DFT results

- InAlSb2 (R3m): HSE06 lattice thermal conductivity along the a axis at room temperature from the Boltzmann transport equation with HSE06 20.68 W m⁻¹ K⁻¹, lattice thermal conductivity along the b axis at room temperature from the Boltzmann transport equation with HSE06 20.68 W m⁻¹ K⁻¹, c-axis κl at room temperature obtained by solving the BTE at the HSE06 level 14.73 W m⁻¹ K⁻¹, thermal-conductivity-weighted median phonon mean free path at room temperature from HSE06 BTE calculations 165.3 nm, HSE06-BTE average κ_lat at room temperature with no isotope scattering 18.91 W m⁻¹ K⁻¹, relative contribution of four-phonon processes to the scattering of heat-carrying modes at room temperature, from the Boltzmann transport equation with HSE06 15.7 %
- zircon-type ScVO4 (I41/amd): HSE06 lattice thermal conductivity along the a axis at room temperature from the Boltzmann transport equation with HSE06 3.54 W m⁻¹ K⁻¹, lattice thermal conductivity along the b axis at room temperature from the Boltzmann transport equation with HSE06 3.54 W m⁻¹ K⁻¹, c-axis κl at room temperature obtained by solving the BTE at the HSE06 level 3.49 W m⁻¹ K⁻¹, thermal-conductivity-weighted median phonon mean free path at room temperature from HSE06 BTE calculations 2.6 nm, HSE06-BTE average κ_lat at room temperature with no isotope scattering 3.52 W m⁻¹ K⁻¹, relative contribution of four-phonon processes to the scattering of heat-carrying modes at room temperature, from the Boltzmann transport equation with HSE06 16.1 %
- rhombohedral C3S: HSE06 lattice thermal conductivity along the a axis at room temperature from the Boltzmann transport equation with HSE06 2.77 W m⁻¹ K⁻¹, lattice thermal conductivity along the b axis at room temperature from the Boltzmann transport equation with HSE06 2.77 W m⁻¹ K⁻¹, c-axis κl at room temperature obtained by solving the BTE at the HSE06 level 2.49 W m⁻¹ K⁻¹, thermal-conductivity-weighted median phonon mean free path at room temperature from HSE06 BTE calculations 13.0 nm, HSE06-BTE average κ_lat at room temperature with no isotope scattering 2.68 W m⁻¹ K⁻¹, relative contribution of four-phonon processes to the scattering of heat-carrying modes at room temperature, from the Boltzmann transport equation with HSE06 11.0 %
- LaYV2O8 (I-4m2): HSE06 lattice thermal conductivity along the a axis at room temperature from the Boltzmann transport equation with HSE06 4.82 W m⁻¹ K⁻¹, lattice thermal conductivity along the b axis at room temperature from the Boltzmann transport equation with HSE06 4.82 W m⁻¹ K⁻¹, c-axis κl at room temperature obtained by solving the BTE at the HSE06 level 6.78 W m⁻¹ K⁻¹, thermal-conductivity-weighted median phonon mean free path at room temperature from HSE06 BTE calculations 22.6 nm, HSE06-BTE average κ_lat at room temperature with no isotope scattering 5.48 W m⁻¹ K⁻¹, relative contribution of four-phonon processes to the scattering of heat-carrying modes at room temperature, from the Boltzmann transport equation with HSE06 8.1 %
- MgMnTi₂O₆ (R3, rhombohedral): HSE06 (remark: without scattering by spins) lattice thermal conductivity along the a axis at room temperature from the Boltzmann transport equation with HSE06 7.54 W m⁻¹ K⁻¹, lattice thermal conductivity along the b axis at room temperature from the Boltzmann transport equation with HSE06 7.54 W m⁻¹ K⁻¹, c-axis κl at room temperature obtained by solving the BTE at the HSE06 level 6.73 W m⁻¹ K⁻¹, HSE06-BTE average κ_lat at room temperature with no isotope scattering 7.30 W m⁻¹ K⁻¹, phonon thermal conductivity in the direction of highest conductivity at room temperature from HSE06 Boltzmann transport calculations 7.54 W m⁻¹ K⁻¹
- SrTb₂O₄ (Pnma, orthorhombic): HSE06 lattice thermal conductivity along the a axis at room temperature from the Boltzmann transport equation with HSE06 2.29 W m⁻¹ K⁻¹, lattice thermal conductivity along the b axis at room temperature from the Boltzmann transport equation with HSE06 5.85 W m⁻¹ K⁻¹, c-axis κl at room temperature obtained by solving the BTE at the HSE06 level 2.18 W m⁻¹ K⁻¹, thermal-conductivity-weighted median phonon mean free path at room temperature from HSE06 BTE calculations 18.1 nm, HSE06-BTE average κ_lat at room temperature with no isotope scattering 3.45 W m⁻¹ K⁻¹, relative contribution of four-phonon processes to the scattering of heat-carrying modes at room temperature, from the Boltzmann transport equation with HSE06 13.4 %